Within r2SCAN+rVV10, monoclinic BaBi2O4 (C2/m) is found to have a mean Bader charge (Ba) of 1.60 e, a mean Bader charge (Bi) of 1.75 e and a mean Bader charge (O) of -1.27 e.
cubic BaBiF7 (Pa-3) was studied in r2SCAN, where its mean Bader charge (Ba) equals 1.79 e, its mean Bader charge (Bi) equals 3.02 e and its mean Bader charge (F) equals -0.69 e.
Within r2SCAN, CaZn11Si (C2/m) is found to have a mean Bader charge (Ca) of 1.34 e, a mean Bader charge (Zn) of -0.07 e and a mean Bader charge (Si) of -0.53 e.
Within r2SCAN, monoclinic KCo2Cr3S8 (C2/m) is found to have a mean Bader charge (K) of 0.84 e, a mean Bader charge (Co) of 0.80 e, a mean Bader charge (Cr) of 1.39 e and a mean Bader charge (S) of -0.83 e.
Within r2SCAN, rhombohedral Sc2PS (R-3m) is found to have a mean Bader charge (Sc) of 1.69 e, a mean Bader charge (P) of -1.87 e and a mean Bader charge (S) of -1.51 e.
Within r2SCAN+rVV10, rhombohedral Rb5GaAs2 (R-3m) is found to have a mean Bader charge (Rb) of 0.50 e, a mean Bader charge (Ga) of 0.04 e and a mean Bader charge (As) of -1.26 e.
Within r2SCAN+rVV10, tetragonal Ba4AlSb4 (P42/nmc) is found to have a mean Bader charge (Ba) of 1.31 e, a mean Bader charge (Al) of 1.52 e and a mean Bader charge (Sb) of -1.69 e.
Ca3Pt2In3 (P-62m) was studied in r2SCAN, where its mean Bader charge (Ca) equals 1.37 e, its mean Bader charge (Pt) equals -1.60 e and its mean Bader charge (In) equals -0.31 e.
orthorhombic SrGeO3 (P212121) was studied in r2SCAN, where its mean Bader charge (Sr) equals 1.67 e, its mean Bader charge (Ge) equals 2.40 e and its mean Bader charge (O) equals -1.36 e.
trigonal TlBiMnBr6 (P-31c) was studied in r2SCAN+U+rVV10, where its mean Bader charge (Tl) equals 0.72 e, its mean Bader charge (Bi) equals 1.53 e, its mean Bader charge (Mn) equals 1.36 e and its mean Bader charge (Br) equals -0.60 e.
Within r2SCAN, orthorhombic Ca2MgZn2 (Cmmm) is found to have a mean Bader charge (Ca) of 1.31 e, a mean Bader charge (Mg) of -0.05 e and a mean Bader charge (Zn) of -1.28 e.
triclinic AgC3O2N4H3 (P-1) was studied in r2SCAN+rVV10, where its mean Bader charge (Ag) equals 0.67 e, its mean Bader charge (C) equals 1.05 e, its mean Bader charge (O) equals -1.24 e, its mean Bader charge (N) equals -0.45 e and its mean Bader charge (H) equals 0.16 e.
Within r2SCAN+rVV10, CaGa2Se4 (Cccm) is found to have a mean Bader charge (Ca) of 1.55 e, a mean Bader charge (Ga) of 1.08 e and a mean Bader charge (Se) of -0.93 e.
Within r2SCAN, monoclinic RbBeH3 (P21/c) is found to have a mean Bader charge (Rb) of 0.84 e, a mean Bader charge (Be) of 1.63 e and a mean Bader charge (H) of -0.82 e.
Within r2SCAN+rVV10, BaCuSnSb (Cmcm) is found to have a mean Bader charge (Ba) of 1.25 e, a mean Bader charge (Cu) of -0.33 e, a mean Bader charge (Sn) of -0.21 e and a mean Bader charge (Sb) of -0.70 e.
tetragonal Sr2Au3Ga4Al (P-4m2) was studied in r2SCAN, where its mean Bader charge (Sr) equals 1.41 e, its mean Bader charge (Au) equals -1.22 e, its mean Bader charge (Ga) equals -0.03 e and its mean Bader charge (Al) equals 0.96 e.
Within r2SCAN, orthorhombic Ca3ZnSi2 (Pnma) is found to have a mean Bader charge (Ca) of 1.36 e, a mean Bader charge (Zn) of -0.41 e and a mean Bader charge (Si) of -1.83 e.
Within r2SCAN+U, monoclinic Sr6CrRu2O12 (C2/m) is found to have a mean Bader charge (Sr) of 1.59 e, a mean Bader charge (Cr) of 1.90 e, a mean Bader charge (Ru) of 1.94 e and a mean Bader charge (O) of -1.28 e.
Within r2SCAN, Ba2Pd3P3 (Immm) is found to have a mean Bader charge (Ba) of 1.29 e, a mean Bader charge (Pd) of -0.27 e and a mean Bader charge (P) of -0.59 e.
Within r2SCAN+rVV10, monoclinic C4H10CdCl4F6N2 (C2/c) is found to have a mean Bader charge (N) of -1.14 e, a mean Bader charge (H) of 0.35 e, a mean Bader charge (Cd) of 1.22 e, a mean Bader charge (C) of 1.10 e, a mean Bader charge (Cl) of -0.70 e and a mean Bader charge (F) of -0.67 e.
tetragonal Ca2RhIr3Ge4 (P-4m2) was studied in r2SCAN, where its mean Bader charge (Ca) equals 1.45 e, its mean Bader charge (Rh) equals -0.56 e, its mean Bader charge (Ir) equals -1.20 e and its mean Bader charge (Ge) equals 0.31 e.
Within r2SCAN, triclinic Gd3Y13O24 (P1) is found to have a mean Bader charge (Gd) of 2.12 e, a mean Bader charge (Y) of 2.21 e and a mean Bader charge (O) of -1.46 e.
monoclinic Tl3BiSb2Te6 (C2/m) was studied in r2SCAN+rVV10, where its mean Bader charge (Tl) equals 0.43 e, its mean Bader charge (Bi) equals 0.81 e, its mean Bader charge (Sb) equals 0.66 e and its mean Bader charge (Te) equals -0.57 e.
tetragonal CaSc2Au2 (P4/mbm) was studied in r2SCAN, where its mean Bader charge (Ca) equals 1.25 e, its mean Bader charge (Sc) equals 1.53 e and its mean Bader charge (Au) equals -2.16 e.